[r²SCAN+rVV10, harmonic] BiGa2Se4 [P4/nnc]: highest phonon by r2SCAN with dispersion forces = 296 cm⁻¹, vibrational entropy at 298 K by r2SCAN = 272.3 J/(mol K), most imaginary phonon (negative, or 0 if there is none) by r2SCAN = 0 cm⁻¹
[PBEsol+DMFT] TiHfB2 [Amm2]: electronic heat capacity coefficient γ = 5.440 mJ/(mol K²)
[PBEsol+DMFT] Hf2VCN2(11-20) slab [P3m1], 4.7 Å thick film: electronic heat capacity coefficient γ = 7.518 mJ/(mol K²)
[DFT (r2SCAN)] Mg3Ru2PtSn3 [P-62m]: energy above hull = 80 meV/atom, cohesive energy = 3.99 eV/atom, states at Fermi level = 0.42 per eV per atom, unenhanced Sommerfeld coefficient = 8.82 mJ/(mol K²), density = 8.60 g/cm³, formation energy with spin-orbit coupling = -0.298 eV/atom